Simulation summary

## Au3PSe4 [Pmn21]
PBEsol results
unit cell volume: 373.1 Å³
number of formula units Z: 2

## CoAg2Sn2 [P-6m2]
PET-OMat-S (machine-learned potential) results
unit cell volume: 96.58 Å³
number of formula units Z: 1

## F5GaNa2 [C2/m]
SevenNet-0+D3(BJ) (machine-learned potential) results
unit cell volume (16 atoms): 213.0 Å³

## As2Ba3Bi [P-62m]
AM05 results
unit cell volume: 459.1 Å³
number of atoms in the cell: 12

## AuInZr [P-62m]
r2SCAN results
unit cell volume: 183.4 Å³
number of atoms in the cell: 9

## O6Sb2Te [Cmce]
r2SCAN results
remark: doubtful: it relaxed to a cell whose proportions differ from the given one's by over 8%
unit cell volume (36 atoms): 495.1 Å³

## BaIr [Pnma]
BEEF-vdW results
unit cell volume: 252.3 Å³
number of formula units Z: 4

## Fe2Ni3 [R-3m]
EAM (force field) results
unit cell volume (hexagonal axes, 15 atoms): 163.5 Å³
volume per atom: 10.90 Å³